Rb<sub>2</sub>CaH<sub>4</sub> in I4/mmm | PET-MAD-S 1.6 (machine-learned potential) | unit-cell volume 296.6 Å³ | number of atoms in the cell 14
MgCdZn2S4 in P3m1 | GGA-PBE | unit-cell volume (8 atoms) 178.9 Å³
Ba<sub>2</sub>MgCr<sub>3</sub>O<sub>9</sub> in Fmm2 | PBE+U | unit-cell volume 1423 Å³ | number of atoms in the cell 120
Na2ZnHgAs2 in P-4m2 | PET-OMat-S (machine-learned potential) | unit-cell volume 138.1 Å³ | number of formula units Z 1
Sc<sub>3</sub>PtZn<sub>2</sub> in P-3m1 | r²SCAN | unit-cell volume 108.7 Å³ | number of formula units Z 1
RbOsO3 in P63/mmc, #194 | r²SCAN | unit-cell volume (10 atoms) 167.1 Å³ | volume per atom 16.71 Å³
TiO<sub>2</sub> (titanium dioxide) in P3<sub>1</sub>21 | GGA-PBEsol | unit-cell volume 177.2 Å³ | number of formula units Z 3 | volume per atom 19.69 Å³
Ta<sub>2</sub>Ru<sub>3</sub>Al in Cmmm | SevenNet-l3i5 (machine-learned potential) (remark: doubtful: it relaxed to a cell whose proportions differ from the given one's by over 8%) | unit-cell volume (12 atoms) 183.2 Å³
CuAl<sub>3</sub> in Pm-3m | PET-OMAD-S (machine-learned potential) | unit-cell volume (4 atoms) 58.83 Å³ | volume per atom 14.71 Å³
Cs<sub>2</sub>InBr<sub>5</sub> in P4/mmm | HSE | unit-cell volume (Z = 1) 342.5 Å³
CMo2 in P-3m1 | r²SCAN | unit-cell volume 37.47 Å³ | number of formula units Z 1
Mo<sub>2</sub>SSe<sub>3</sub> in P3m1 | PBE+D3(BJ) | unit-cell volume (6 atoms) 114.5 Å³